Computed values

Cu2SrSe2 in No. 62 by r2SCAN → magnetic moment 0.00 μB per formula unit
V3Se4 in No. 12 by r2SCAN → total magnetic moment 0.00 μB per formula unit